DFT results

α-Sm
functional: revPBE+D3
remark: 4f moments left out
spin moment of Sm: 0.00 μB
observed: ordered moment 0.1 μB (rhombohedral, for Sm)